Ti4Pt5Zn in P4/mmm was studied in GGA-PBEsol, where its unit cell volume equals 147.6 Å³ and its number of atoms in the cell equals 10.

Pd2CuIn in P4/mmm was studied in PET-OMat-S (machine-learned potential), where its unit cell volume (Z = 1) equals 62.81 Å³ and its volume per atom equals 15.70 Å³.

Within r²SCAN, Y2Fe2Ir3B4 in Fmmm is found to have a unit cell volume of 591.8 Å³ and a number of formula units Z of 4.

Within r²SCAN+rVV10, Zn4InGaO7 in P63/mmc is found to have a unit cell volume (26 atoms) of 303.2 Å³ and a volume per atom of 11.66 Å³.